[r²SCAN] Y3Pt2Au (space group Cmmm, orthorhombic): conventional cell volume = 260.8 Å³, number of atoms in the cell = 12, volume per atom = 21.73 Å³
[r²SCAN] Cs2SnTe3 (space group C2/m, monoclinic): conventional cell volume (24 atoms) = 1188 Å³
[MACE-MPA-0+D3(BJ) (machine-learned potential)] Bi3SbGe2O10 (space group P1, triclinic): conventional cell volume (16 atoms) = 234.2 Å³
[PBE+D3(BJ)] SnPtS2Se2 (space group C2/m, monoclinic): conventional cell volume (12 atoms) = 253.9 Å³
[r2SCAN+D3(BJ)] SiS (space group Cmc2_1, orthorhombic): conventional cell volume (8 atoms) = 176.6 Å³
[GGA-PBEsol] AgPAsN (space group I2_12_12_1, orthorhombic): conventional cell volume = 261.0 Å³, number of atoms in the cell = 16
[HSE06] Na3P (space group Pm-3m): conventional cell volume = 164.4 Å³, number of formula units Z = 1
[PBEsol+D3] Ga2Al2N3As (space group P3m1, trigonal): conventional cell volume = 105.6 Å³, number of atoms in the cell = 8